compound	space group	case	theory	lowest optical phonon at the zone centre (negative if imaginary) [cm⁻¹]	mean lattice thermal conductivity at 300 K [W/(m K)]	lattice thermal conductivity across the c axis at 300 K [W/(m K)]	mean lattice thermal conductivity at 300 K with a single isotope of each element [W/(m K)]
InAl2PAs2	#119	at 2 GPa	GGA-PBEsol	59.22	16.03	18.72	16.05